Calculated properties

HfWSi [Pnma, #62], zinc-for-tungsten substitution (Zn$_\text{W}$), sublattice concentration 1/8 by HSE06 → substitutional energy 1.14 eV
Ta$_{2}$Al [I4$_{1}$/amd, #141], tungsten-for-tantalum substitution (W$_\text{Ta}$) (next to 6 Al and 6 Ta), sublattice concentration 1/16 by PET-MAD-S 1.6 (machine-learned potential) → substitutional energy 0.33 eV
AuIn$_{3}$SnSb [Pmm2, #25], bismuth-for-tin substitution (Bi$_\text{Sn}$), sublattice concentration 1/4 by r2SCAN (remark: doubtful) → substitutional energy -0.12 eV
Mg$_{2}$Th [Fd$\bar{3}$m, #227], lanthanum-for-thorium substitution (La$_\text{Th}$), sublattice concentration 1/8 by TM (remark: doubtful: it includes the strain energy of another functional's geometry) → substitutional energy -0.34 eV